DFT results

With PBEsol, we obtain for Ru2Co3Ag (P4/mmm) (remark: doubtful) a cell volume per atom of 12.3 Å3/atom.